DFT results

With r²SCAN, we obtain for BaMgRhSi in P4/nmm a real part of the dielectric function at 633 nm of -3.1 and an ε″(633 nm) of 8.2.
Calculations on Cu1 Y1 Zn2 in No. 63 with r²SCAN yield a real part of the dielectric function at 633 nm of -2.5 and an ε″(633 nm) of 22.
Calculations on Ca2 La1 Ni6 Zn9 in No. 191 with r²SCAN yield a real part of the dielectric function at 633 nm of -3.7 and an ε″(633 nm) of 17.
Calculations on Al9 Ca1 Sr2 in No. 166 with r²SCAN yield a real part of the dielectric function at 633 nm of -11 and an ε″(633 nm) of 26.
Calculations on Bi1 O3 Sr1 in No. 167 with r²SCAN yield a real part of the dielectric function at 633 nm of 2.2 and an ε″(633 nm) of 0.22.
With r²SCAN, we obtain for Ca5 S8 Y3 in No. 166 a real part of the dielectric function at 633 nm of 0.16 and an ε″(633 nm) of 0.85.
Calculations on Ba2 Ge1 Mg4 Si3 in No. 115 with r²SCAN yield a real part of the dielectric function at 633 nm of 10 and an ε″(633 nm) of 9.7.
Calculations on Ge1 Si3 Zr4 in No. 6 with r²SCAN yield a real part of the dielectric function at 633 nm of 0.67 and an ε″(633 nm) of 19.
With r²SCAN, we obtain for Y3Au7Sn3 in P63/m a real part of the dielectric function at 633 nm of -4.3 and an ε″(633 nm) of 19.
Calculations on Mg1 Pd2 Sb1 in No. 123 with r²SCAN yield a real part of the dielectric function at 633 nm of -5.7 and an ε″(633 nm) of 7.0.
With r²SCAN, we obtain for ScNi2B2 in C2/c a real part of the dielectric function at 633 nm of 0.71 and an ε″(633 nm) of 18.
Calculations on Mg1 P1 Rh2 in No. 62 with r²SCAN yield a real part of the dielectric function at 633 nm of -0.62 and an ε″(633 nm) of 16.
Calculations on La2 P4 Pd3 Rh1 in No. 115 with r²SCAN yield a real part of the dielectric function at 633 nm of 1.7 and an ε″(633 nm) of 15.
Calculations on Cu2 Ta1 Zn1 in No. 99 with r²SCAN yield a real part of the dielectric function at 633 nm of -5.9 and an ε″(633 nm) of 10.
Calculations on LaYPdZn in Amm2 with r²SCAN yield a real part of the dielectric function at 633 nm of -7.0 and an ε″(633 nm) of 11.
Calculations on Al2 Au5 Pd5 in No. 12 with r²SCAN yield a real part of the dielectric function at 633 nm of -8.1 and an ε″(633 nm) of 14.